Calculated properties

ZrCoRu2B (P4/mmm); r2SCAN meta-GGA; density of states at the Fermi energy: 0.42 per eV per atom
Sc4TiRu5 (P4/mmm); r2SCAN meta-GGA; density of states at the Fermi energy: 0.63 per eV per atom
Ga9Pd4Sc11 (Cmmm); r2SCAN meta-GGA; density of states at the Fermi energy: 0.48 per eV per atom
AgCoSc4 (F-43m); r2SCAN meta-GGA; density of states at the Fermi energy: 1.11 per eV per atom
In2RhLi (Fm-3m); r2SCAN meta-GGA; density of states at the Fermi energy: 0.35 per eV per atom
Al9Sc2Y (P4/mmm); r2SCAN meta-GGA; density of states at the Fermi energy: 0.29 per eV per atom
AlIrPa (P-62m); r2SCAN meta-GGA; density of states at the Fermi energy: 0.49 per eV per atom
CoMnMg (P4mm); r2SCAN meta-GGA; density of states at the Fermi energy: 0.53 per eV per atom
CaCo (R-3m); r2SCAN+rVV10; density of states at the Fermi energy: 0.50 per eV per atom
MgY3La4 (P4/mmm); r2SCAN meta-GGA; density of states at the Fermi energy: 0.93 per eV per atom
Zn2Ag5Sr5 (C2/m); r2SCAN meta-GGA; density of states at the Fermi energy: 0.55 per eV per atom
Sr2Rh6P5 (I4/mmm); r2SCAN meta-GGA; density of states at the Fermi energy: 0.40 per eV per atom
GaZnMgSc (F-43m); r2SCAN meta-GGA; density of states at the Fermi energy: 0.26 per eV per atom
Al2Pd3NiLa2 (P3m1); r2SCAN meta-GGA; density of states at the Fermi energy: 0.54 per eV per atom
InNiCo2N (P4/mmm); r2SCAN meta-GGA; density of states at the Fermi energy: 0.44 per eV per atom
La2YMg6 (P6/mmm); r2SCAN meta-GGA; density of states at the Fermi energy: 0.79 per eV per atom